Computed values

[DFT-r2SCAN] Nb6W5Mo in Immm: bulk modulus B = 241 GPa
[DFT-r2SCAN] ordered Ta₀.₈Nb₀.₂Ir in No. 123: bulk modulus B = 291 GPa
[PET-MAD-S 1.6 (machine-learned potential)] Ga₃Ir₂RhZr₃ in No. 189 (remark: doubtful: it relaxed to a cell whose proportions differ from the given one's by over 8%): bulk modulus B = 160 GPa
[DFT-r2SCAN] Cu3Au-type Pt₃V: bulk modulus B = 251 GPa
[DFT-r2SCAN] TiNiIrGa in I-4m2: bulk modulus B = 216 GPa
[PET-OMat-S (machine-learned potential)] AlAsB₃P₃ in No. 25: bulk modulus B = 120 GPa
[DFT-r2SCAN] Ca6SnSiO2 in P4/mmm: bulk modulus B = 63 GPa
[DFT-PBEsol] Ba₇O₂Y₃ in No. 65: bulk modulus B = 23 GPa